{"formula": "triclinic C8H24F6N7NiP", "sg": "P-1", "xc": "r²SCAN+rVV10", "elastic shear modulus [GPa]": 10.1, "Young's modulus [GPa]": 25.4, "Poisson coefficient": 0.25, "ρ_calc [g/cc]": 1.84, "bulk modulus under hydrostatic loading [GPa]": 16.4, "universal anisotropy": 1.0}